| Crystal | Space group | System | Functional | γ_surf [J/m2] |
|---|---|---|---|---|
| Y4InS2(001) surface | #63 | terminated by half a plane of YIn over Y | r²SCAN+rVV10 | 1.3 |
| FeRh5Ga4 | P4/mmm | (103) surface | r²SCAN+rVV10 | 2.1 |
| TiMoTc2(110) surface | #225 | - | r²SCAN | 3.0 |
| Ti3Mo2Tc2(170) surface | #63 | - | r²SCAN | 2.8 |
| ScInTe3(20-1) surface | #12 | - | r²SCAN | 0.1 |
| Ga2Ti5N3(01-15) surface | #166 | - | r²SCAN | 1.9 |
| scheelite-type BaMoO4 | I41/a | (101) surface, ending in Ba over O | r²SCAN | 0.5 |
| ordered Hf0.5Zr0.5(10-12) surface | #187 | - | DFT-LDA | 2.0 |
| CO2 | R-3c | (11-20) surface | r²SCAN+rVV10 | 0.1 |
| HgGaSbTe(102) surface | #24 | - | r²SCAN | 0.3 |
| Rb2AgAsS4 | P-1 | (001) surface, ending in S over Rb | r²SCAN+rVV10 | 0.2 |
| CuPdRhS4(011) surface | #74 | terminated by half a plane of Pd over Cu | r²SCAN | 0.8 |